Calculated properties

When NbCu4 [#87] is calculated with r²SCAN, the density of states within about 0.2 eV of the Fermi level is 0.612 states/eV per atom, the elastic constant C11 is 231.1 GPa, the elastic constant C12 is 157.6 GPa, the elastic constant C13 is 137.1 GPa, the elastic constant C33 is 238.4 GPa and the elastic constant C44 is 45.77 GPa.
When Ba2Ca3Bi4 [P21/c] is calculated with r²SCAN+rVV10, the electron mass (at 7° from the normal to the bc plane) is 0.59 m_e, the electron mass (at 7° from c) is 1.1 m_e and the electron mass (along b) is 1.4 m_e.